Computed values

RaAlO6I in P312, neutral I interstitial, 27-atom cell
functional: HSE06
remark: doubtful: the cell's symmetry or starting geometry may have kept it from a lower structure
calculated widest gap near the Fermi level: 1.975 eV
calculated gap between filled and empty levels: 1.692 eV
net spin moment of the cell: 1 μB
largest spin moment on one atom: 0.597 μB

KLi3Ta4O12 in Im-3
functional: HSE06
calculated widest gap near the Fermi level: 4.474 eV
calculated gap between filled and empty levels: 4.474 eV

rutile TiO₂ in P4₂/mnm, substitutional Br on the O site, 12.5% Br substitution
functional: HISS
remark: doubtful
calculated widest gap near the Fermi level: 1.667 eV
experimental value: undoped TiO2 (rutile, P42/mnm): band gap = 3.05 eV (298 K)

ZnAl₂O₄ spinel
functional: r2SCAN+D3(BJ)
calculated widest gap near the Fermi level: 4.839 eV
calculated gap between filled and empty levels: 4.839 eV

orthorhombic In₄ClI₃ in Cmmm, substitutional Cd on the In site (next to 1 Cl and 5 I), sublattice concentration 1/16
functional: PBEsol
remark: doubtful
calculated widest gap near the Fermi level: 0.385 eV

monoclinic Be₂Sn₂P₃As in C2, substitutional Si on the Sn site, sublattice concentration 1/12
functional: DD-PBE0
calculated widest gap near the Fermi level: 1.328 eV
calculated gap between filled and empty levels: 1.328 eV

monoclinic In₈SeS₇ in Pm
functional: r2SCAN0
calculated widest gap near the Fermi level: 3.196 eV
calculated gap between filled and empty levels: 3.196 eV

tetragonal MnSe in I4̄m2
functional: LDA
calculated widest gap near the Fermi level: 1.239 eV
calculated gap between filled and empty levels: 1.239 eV
experimental value: MnSe (NaCl type, Fm-3m): band gap = 2.5 eV

trigonal In₂Ga₄PAs₅ in P3m1
functional: DSH
calculated widest gap near the Fermi level: 0.999 eV
calculated gap between filled and empty levels: 0.999 eV

CuGa4AlTe8 in P-42m, neutral Te interstitial, 28-atom cell
functional: CAM-B3LYP
calculated widest gap near the Fermi level: 2.632 eV
calculated gap between filled and empty levels: 2.632 eV

LiScNiSi in F-43m
functional: HISS
calculated widest gap near the Fermi level: 0.959 eV
calculated gap between filled and empty levels: 0.959 eV

monoclinic MgZnSSe in Cm
functional: RS-DDH
calculated widest gap near the Fermi level: 3.509 eV
calculated gap between filled and empty levels: 3.509 eV